* CsK2CoO2 (I4/mmm): r2SCAN nearest neighbours (Co–O) 1.74 Å, nearest neighbours (K–O) 2.72 Å, nearest neighbours (Cs–O) 3.13 Å
* La5Mn2B6 (R-3m): r2SCAN nearest neighbours (B–B) 1.83 Å, nearest neighbours (Mn–B) 2.21 Å, nearest neighbours (La–B) 2.81 Å, nearest neighbours (La–Mn) 3.19 Å
* HfCoAl4 (Pmma): r2SCAN nearest neighbours (Co–Al) 2.28 Å, nearest neighbours (Hf–Co) 2.67 Å
* Ca5AuZn4 (P4/mmm): r2SCAN nearest neighbours (Ca–Au) 3.13 Å, nearest neighbours (Ca–Zn) 3.14 Å
* FeAu2 (I4/mmm): r2SCAN nearest neighbours (Fe–Au) 2.73 Å
* Rh4PdPt5 (P4/mmm): r2SCAN nearest neighbours (Rh–Pt) 2.73 Å, nearest neighbours (Pd–Pd) 2.74 Å, nearest neighbours (Pt–Pt) 2.74 Å
* Ta4AlB (P4/mcc): r2SCAN nearest neighbours (Ta–B) 2.44 Å, nearest neighbours (Al–Al) 2.51 Å
* AgCmS2 (P21/c): r2SCAN nearest neighbours (Ag–S) 2.43 Å, nearest neighbours (Cm–S) 2.83 Å
* CaGeTe2 (R-3m): r²SCAN+rVV10 nearest neighbours (Ge–Te) 3.02 Å, nearest neighbours (Ca–Te) 3.16 Å
* RaSe3 (P-421m): r²SCAN+rVV10 nearest neighbours (Se–Se) 2.38 Å, nearest neighbours (Ra–Se) 3.43 Å
* Ca3Ga4Si2 (C2/m): r2SCAN nearest neighbours (Ga–Ga) 2.39 Å, nearest neighbours (Ga–Si) 2.39 Å, nearest neighbours (Ca–Ga) 3.16 Å
* Ba2Pd2Ga (Fdd2): r2SCAN nearest neighbours (Pd–Ga) 2.60 Å, nearest neighbours (Ba–Pd) 3.24 Å
* AuAs2 (C2/c): r2SCAN nearest neighbours (As–As) 2.46 Å, nearest neighbours (Au–As) 2.57 Å
* sodium selenate (Cmcm): r2SCAN nearest neighbours (Se–O) 1.64 Å, nearest neighbours (Na–O) 2.29 Å
* Sc8Se (P-62m): r2SCAN nearest neighbours (Sc–Se) 2.80 Å, nearest neighbours (Sc–Sc) 3.10 Å
* Sc4CP (C2/c): r2SCAN nearest neighbours (Sc–C) 2.27 Å, nearest neighbours (Sc–P) 2.54 Å